First-principles data

With r²SCAN, quasi-harmonic to first order, at constant pressure, with the electrons' part, if any, we obtain for scandium titanium nitride (Sc₂Ti₂N₃) in C2/m a heat capacity at constant pressure at 300 K (r2SCAN) of 135.8 J/(mol K).

Calculations on silver aluminum silicide (Ag₁₄AlSi) in Amm2 with DFT-r2SCAN yield an energy above the convex hull of 67 meV atom⁻¹, a cohesion energy of 2.98 eV/atom, an electronic density of states at the Fermi level N(EF) of 0.27 per eV per atom, an unenhanced Sommerfeld coefficient γ of 10.1 mJ/(mol K²) and a mass per unit volume of 9.56 g/cm3.

With DFT-r2SCAN, we obtain for BaSr₂CaNi intermetallic in P4/mmm an energy above the convex hull of 93 meV atom⁻¹, a cohesion energy of 2.43 eV/atom, an electronic density of states at the Fermi level N(EF) of 0.68 per eV per atom, an unenhanced Sommerfeld coefficient γ of 8.00 mJ/(mol K²) and a mass per unit volume of 3.21 g/cm3.

Calculations on P1 Pd1 S2 Y4 in P2/m with DFT-r2SCAN yield an energy above the convex hull of 95 meV atom⁻¹, a cohesion energy of 5.52 eV/atom, an electronic density of states at the Fermi level N(EF) of 0.45 per eV per atom, an unenhanced Sommerfeld coefficient γ of 8.40 mJ/(mol K²) and a mass per unit volume of 5.16 g/cm3.

Calculations on Ca₆Mg₃In intermetallic in P2₁/m with DFT-r2SCAN yield an energy above the convex hull of 52 meV atom⁻¹, a cohesion energy of 2.17 eV/atom, an electronic density of states at the Fermi level N(EF) of 0.71 per eV per atom, an unenhanced Sommerfeld coefficient γ of 16.8 mJ/(mol K²) and a mass per unit volume of 2.19 g/cm3.

With r²SCAN+U, we obtain for Ca3Mg2Fe(CO3)6 in P-1 a vibrational contribution to the entropy at 50 K of 24 J/(mol K), a vibrational contribution to the entropy at 100 K of 114 J/(mol K), a vibrational contribution to the entropy at 200 K of 312 J/(mol K), a vibrational contribution to the entropy at 298 K of 480 J/(mol K), a vibrational contribution to the entropy at 600 K of 861 J/(mol K) and a vibrational contribution to the entropy at 1000 K of 1194 J/(mol K).

Calculations on MoW in P4/nmm (2 + 2 superlattice) with PBEsol+DMFT (remark: doubtful: the result may have an error that comes from the set-up or the analysis) yield a γ of 2.716 mJ/(mol K²).

Calculations on La₃Ag₄Zn₄ intermetallic in Immm with DFT-r2SCAN yield an energy above the convex hull of 52 meV atom⁻¹, a cohesion energy of 2.93 eV/atom, an electronic density of states at the Fermi level N(EF) of 0.80 per eV per atom, an unenhanced Sommerfeld coefficient γ of 20.7 mJ/(mol K²) and a mass per unit volume of 7.57 g/cm3.

Calculations on calcium magnesium molybdenum nitride (CaMgMo₂N₄) in P3̄m1 with r²SCAN, harmonic yield a r2SCAN ratio of the top to the bottom of the first phonon gap (1 if gapless) of 1.12, a zero-point energy (ZPE) calculated with r2SCAN of 80.6 meV atom⁻¹ and an entropy of lattice vibrations at 298 K at the r2SCAN level of 107.2 J/(mol K).

With PBEsol+DMFT, we obtain for Pt₁₀NiPd intermetallic in P2/m a γ of 39.89 mJ/(mol K²).

With r²SCAN+rVV10, we obtain for Ag2 Cd1 Se2 Sn1 Te2 in Fmm2 a molar heat capacity at constant volume at 50 K of 101.6 J/(mol K), a molar heat capacity at constant volume at 100 K of 157.6 J/(mol K), a molar heat capacity at constant volume at 200 K of 187.2 J/(mol K), a molar heat capacity at constant volume at 298 K of 193.6 J/(mol K), a molar heat capacity at constant volume at 600 K of 198.4 J/(mol K) and a molar heat capacity at constant volume at 1000 K of 199.2 J/(mol K).

Calculations on Ti3W in Cmcm with PBEsol+DMFT yield a γ of 15.176 mJ/(mol K²).

Calculations on gallium molybdenum oxide (GaMoO₄) in I4₁md with r²SCAN+U, quasi-harmonic to first order, at constant pressure, with the electrons' part, if any yield an isobaric heat capacity Cp at 300 K from r2SCAN with a Hubbard U correction of 111.0 J/(mol K).

Calculations on Y2IrAu in P4/mmm with DFT-r2SCAN yield an energy above the convex hull of 13 meV atom⁻¹, a cohesion energy of 5.60 eV/atom, an electronic density of states at the Fermi level N(EF) of 0.53 per eV per atom, an unenhanced Sommerfeld coefficient γ of 5.04 mJ/(mol K²), a mass per unit volume of 10.95 g/cm3 and a ΔEf with SOC of -0.897 eV/atom.

With PBEsol+DMFT, we obtain for Hf2 S1 Se7 V2 in P3m1 a γ of 44.89 mJ/(mol K²).

Calculations on Chevrel phase LiMo₆Se₈ in R3̄ with DFT-r2SCAN yield an energy above the convex hull of 25 meV atom⁻¹, a cohesion energy of 4.40 eV/atom, an electronic density of states at the Fermi level N(EF) of 0.64 per eV per atom, an unenhanced Sommerfeld coefficient γ of 22.6 mJ/(mol K²) and a mass per unit volume of 6.43 g/cm3.

With DFT-r2SCAN, we obtain for yttrium zirconium oxide (Y₆ZrO₁₂) in R3̄ a molar heat capacity at constant volume at 50 K of 46 J/(mol K), a molar heat capacity at constant volume at 100 K of 154 J/(mol K), a molar heat capacity at constant volume at 200 K of 314 J/(mol K), a molar heat capacity at constant volume at 298 K of 384 J/(mol K), a molar heat capacity at constant volume at 600 K of 448 J/(mol K) and a molar heat capacity at constant volume at 1000 K of 464 J/(mol K).

Calculations on SbBO3 in P21/c with r²SCAN+rVV10 yield a molar heat capacity at constant volume at 50 K of 17.5 J/(mol K), a molar heat capacity at constant volume at 100 K of 39.0 J/(mol K), a molar heat capacity at constant volume at 200 K of 65.0 J/(mol K), a molar heat capacity at constant volume at 298 K of 81.5 J/(mol K), a molar heat capacity at constant volume at 600 K of 106.5 J/(mol K) and a molar heat capacity at constant volume at 1000 K of 117.0 J/(mol K).

With DFT-r2SCAN, we obtain for Sc₄MgZr intermetallic in C2/m an energy above the convex hull of 79 meV atom⁻¹, a cohesion energy of 3.86 eV/atom, an electronic density of states at the Fermi level N(EF) of 1.04 per eV per atom, an unenhanced Sommerfeld coefficient γ of 14.70 mJ/(mol K²) and a mass per unit volume of 3.37 g/cm3.

With DFT-r2SCAN, we obtain for calcium iron germanide (CaFe₆Ge₆) in P6/mmm an energy above the convex hull of 26 meV atom⁻¹, a cohesion energy of 4.25 eV/atom, an electronic density of states at the Fermi level N(EF) of 0.26 per eV per atom, an unenhanced Sommerfeld coefficient γ of 8.1 mJ/(mol K²) and a mass per unit volume of 7.27 g/cm3.

Calculations on lithium scandium telluride (LiSc₂Te₃) in Immm with r²SCAN+rVV10 yield an energy above the convex hull of 30 meV atom⁻¹, a cohesion energy of 4.29 eV/atom, an electronic density of states at the Fermi level N(EF) of 0.45 per eV per atom, an unenhanced Sommerfeld coefficient γ of 6.30 mJ/(mol K²), a mass per unit volume of 5.27 g/cm3 and a ΔEf with SOC of -1.350 eV/atom.

With PBEsol+DMFT, we obtain for titanium niobium boride (Ti₃NbB₄) in R3̄m a γ of 10.248 mJ/(mol K²).

Calculations on La₄PtAu intermetallic in P2₁/m with DFT-r2SCAN yield an energy above the convex hull of 36 meV atom⁻¹, a cohesion energy of 4.88 eV/atom, an electronic density of states at the Fermi level N(EF) of 0.97 per eV per atom, an unenhanced Sommerfeld coefficient γ of 13.68 mJ/(mol K²), a mass per unit volume of 8.31 g/cm3 and a ΔEf with SOC of -0.744 eV/atom.

With harmonic phonons (r²SCAN, with PBEsol+U's Born charges), we obtain for Nb1 O4 Si1 in I4₁/amd a r2SCAN ratio of the top to the bottom of the first phonon gap (1 if gapless) of 1.02, a zero-point energy (ZPE) calculated with r2SCAN of 89.8 meV atom⁻¹, an entropy of lattice vibrations at 298 K at the r2SCAN level of 85.2 J/(mol K) and a Cv (r2SCAN, harmonic, T = 298 K) of 98.4 J/(mol K).